Computed values

## CaGe2O5 in Pbam, O vacancy, site 4f at 0 0.5 0.29
DD-RSH-CAM results
remark: further charges may be stable
(2+/0) CTL above the VBM: 4.97 eV
(2+/0) CTL below the CBM: 1.46 eV

## amorphous La2O3, Zn on La's site, mean over sites
HSE06 hybrid DFT results
remark: this method failed its lab check; a learned potential made the glass
(0/1-) CTL above the VBM: 0.72 eV
(0/1-) CTL below the CBM: 4.03 eV

## beta-Si3N4 in P63/m, P on Si's site next to Si on N's site
r2SCAN meta-GGA results
remark: some electrons of P_Si–Si_N(-3) may be the host's own; some electrons of P_Si–Si_N(-4) may be the host's own; P_Si–Si_N(-4) may not be converged; P_Si–Si_N can rearrange into a lower defect; the host may rearrange around P_Si–Si_N(-4)
(3-/4-) CTL above the VBM: 4.77 eV

## wurtzite AlN, complex formed by a substitutional C impurity at the N site and a substitutional B impurity at the Al site
PBE0 results
(2+/0) CTL above the VBM: 1.51 eV
(0/1-) CTL above the VBM: 2.38 eV

## GeO5Sr3 in P4/ncc, no. 130, O-site vacancy, site 4c at 0.25 0.25 0.21
DD-RSH-CAM results
remark: further charges may be stable
(2+/1+) CTL above the VBM: 3.92 eV
(2+/1+) CTL below the CBM: 2.39 eV
(1+/0) CTL above the VBM: 5.15 eV
(1+/0) CTL below the CBM: 1.16 eV

## CdI2-type HfSe2, Se-site vacancy
r²SCAN+rVV10 with HSE06 band edges results
remark: further charges may be stable
(2+/1+) CTL above the VBM: 1.11 eV
(2+/1+) CTL below the CBM: 0.05 eV
(1+/0) CTL above the VBM: 1.14 eV
(1+/0) CTL below the CBM: 0.01 eV

## HfO2 in Pca21, vacancy of Hf next to interstitial H
PBE0 results
remark: v_Hf–H_i(-5) may not be converged
(3-/5-) CTL above the VBM: 5.60 eV

## pyrite-type RuSe2, H at an interstitial site
HSE06 hybrid DFT results
(1+/0) CTL above the VBM: 1.25 eV
(1+/0) CTL below the CBM: 0.01 eV

## takedaite (B2Ca3O6), interstitial Ca
r²SCAN with HSE06 band edges results
remark: further charges may be stable
(2+/0) CTL above the VBM: 5.02 eV
(2+/0) CTL below the CBM: 1.73 eV

## TeSe in P1, P on Se's site, site 1a at 0.73 0.77 0.84
DD-RSH-CAM results
(1+/1-) CTL above the VBM: 0.13 eV
(1+/1-) CTL below the CBM: 0.75 eV

## θ-Al2O3 in C2/m, Ga on Al's site next to Si on Al's site
PBE0 results
(1+/1-) CTL above the VBM: 6.18 eV

## Cd3Mg2Se5 in I-4m2, no. 119, Se on the Cd site, site 2a at 0 0 0
HSE06 hybrid DFT results
remark: further charges may be stable
(2+/1+) CTL above the VBM: 0.28 eV
(2+/1+) CTL below the CBM: 1.97 eV
(1+/0) CTL above the VBM: 0.61 eV
(1+/0) CTL below the CBM: 1.64 eV
(0/2-) CTL above the VBM: 1.93 eV
(0/2-) CTL below the CBM: 0.32 eV